First-principles data

Sr2Cu2HgO2Se2 (I4/mmm, No. 139) was studied in PBEsol, where its cell volume (18 atoms) equals 330.3 Å³.
Within PET-MAD-S 1.6 (machine-learned potential), Cd4Zn2Se5Te (P3m1, No. 156) is found to have a volume of the conventional unit cell of 332.9 Å³, a number of atoms in the cell of 12 and a volume per atom of 27.74 Å³.
MgB2C2 (Pnma, No. 62) was studied in r2SCAN, where its unit cell volume equals 145.2 Å³ and its number of formula units Z equals 4.
Ru3Mo4 (I4/mmm, No. 139) was studied in HSEsol, where its volume of the unit cell equals 203.4 Å³ and its number of formula units Z equals 2.